Ag2 Bi2 Ca1 Li2 [R$\bar{3}$m, No. 166] was studied in PBEsol, where its volume of the unit cell (hexagonal axes) equals 468.3 Å³ and its number of atoms in the cell equals 21.

Within PBEsol, O4 Se1 Ti1 [Cmmm, No. 65] is found to have a cell volume V (Z = 2) of 131.1 Å³ and a volume per atom of 10.92 Å³.

Within MACE-MPA-0+D3(BJ) (machine-learned potential), Hf2 O7 Sc1 Y1 [C2, No. 5] is found to have a unit cell volume (Z = 2) of 335.4 Å³.

Within HISS, Cu1 Sc6 Se1 Te1 [P$\bar{6}$, No. 174] is found to have a unit cell volume of 189.0 Å³ and a number of formula units Z of 1.